Calculations on triclinic YS2Cl2 (P-1) with r2SCAN+rVV10 shifted to the HSE06 gap yield a calculated E_onset − E_g of 0.11 eV, an optical absorption edge at 10 μm⁻¹ (direct transitions only) of 3.51 eV, a direct-transition absorption coefficient α(589 nm) of 0.00 per μm and an ideal PCE at 0.5 μm absorber thickness (direct transitions only) of 4.9 %. Calculations on P63/mmc RhTe(10-10) on Pm-3m SrTiO3(110) with r2SCAN+rVV10 (remark: this method failed a lab check: work of separation) yield a work per unit area to separate the interface into two free surfaces of 0.50 J/m2. Calculations on the MAX-phase Zr2InN(0001)/orthorhombic SrSnO3(010) interface, lattice match 2 with r2SCAN+rVV10 (remark: this method failed a lab check: work of separation) yield a work per unit area to separate the interface into two free surfaces of 4.14 J/m2. With DFT (r2SCAN), we obtain for Sc3Si5 on AlGaSb2(001) an energy per unit interface area of 0.31 J/m2. Calculations on orthorhombic Zn5Mg7Ba (Imm2) with DFT (r2SCAN) yield an average partial charge on barium by Bader partitioning of 0.91 e and an average partial charge on zinc by Bader partitioning of -1.63 e. With DFT (r2SCAN), we obtain for tetragonal Al3Fe4B2 (P4/mmm) a distance between the nearest iron and boron atoms of 1.99 angstrom, a distance between the nearest aluminum and boron atoms of 2.25 angstrom and a distance between the nearest iron and aluminum atoms of 2.39 angstrom. Calculations on orthorhombic In5Ag (Cmmm) with DFT (r2SCAN) yield an unscreened Drude plasma energy of 9.18 eV, a smallest principal Drude plasma energy ħω_p of 8.99 eV, a ħω of the lowest plasmon of 11.11 eV, a −Re(ε)/Im(ε) at a wavelength of 633 nm of 2.5, a solar absorptance α_s (opaque) of 11 % and a daylight transmittance of a 10 nm film of 15 %. Calculations on orthorhombic AgPd8Ge2 (Immm) with DFT (r2SCAN) yield a cell volume per atom of 15.3 Å³ per atom. With DFT (r2SCAN), we obtain for triclinic NbCuO3 (P-1) a unit-cell parameter a of 5.214 angstrom, a lattice parameter b of 5.281 angstrom and a c of 5.482 angstrom. With r2SCAN+rVV10, we obtain for orthorhombic CsPSeS2 (Immm) (at 300 K) a median group velocity v_g of the heat carriers in the direction of maximum thermal conductivity of 1.7 km s⁻¹ and a median relaxation time of heat-carrying phonons along the highest-κ direction of 3.8 ps. With rMS-RPBEl, we obtain for CoPd (Pmma) (-3% biaxial strain in the (001) plane) a magnetization M of 1.16 μ_B/atom. When unstrained CoPd (Fm-3m) is measured, the saturation moment per atom is 1.16 μB (extrapolated to 0 K and infinite field, magnetic induction). With r2SCAN+rVV10, we obtain for orthorhombic ThSrBr6 (Pmma) a single-crystal elastic constant C11 of 69.7 GPa, a single-crystal elastic constant C12 of 26.2 GPa, a single-crystal elastic constant C13 of 12.2 GPa, a single-crystal elastic constant C22 of 58.1 GPa, a single-crystal elastic constant C23 of 23.2 GPa and a single-crystal elastic constant C33 of 31.3 GPa.